Computed values

According to DFT (LDA), Ag4SiGeSeS5 [Cm] (remark: doubtful: it includes the strain energy of another functional's geometry) has an energy of mixing ΔE_mix (reference states: Ag4SiGeSe6 and Ag4SiGeS6, both in space group Cm) of -6.200 meV per atom.